{"formula": "Ir4 Mg1", "sg": "I4/m, no. 87", "xc": "r²SCAN", "DOS(E_F) (with SOC) [per eV per atom]": 0.59, "cohesive energy with SOC [eV/atom]": 5.61}
{"formula": "Bi1 Cd1 Sb1 Sr2", "sg": "Cmc2_1, no. 36", "xc": "r2SCAN shifted to the HSE06 gap + SOC", "calculated offset of the absorption onset above the band gap [eV]": 0.00, "direct absorption onset at α = 10 μm⁻¹ [eV]": 1.77, "linear absorption coefficient (direct transitions, 589 nm) [per μm]": 20, "photovoltaic efficiency limit of a 0.5 μm film from direct optical transitions [%]": 6.4}
{"formula": "tetragonal barium molybdate", "xc": "PBE0", "calculated E_g [eV]": 6.50, "measured": "optical gap 4.3 eV (scheelite, powder, solid-state synthesis at 900 C, crystallite size 154 nm, UV-Vis absorption)"}
{"formula": "Mg1 O6 Te1 Ti1", "sg": "P-31c, no. 163", "case": "600 K", "xc": "r²SCAN", "phonon thermal conductivity along the a axis [W/(m K)]": 4.0, "phonon thermal conductivity along b [W/(m K)]": 4.0, "κ_ph ∥ c [W/(m K)]": 2.6}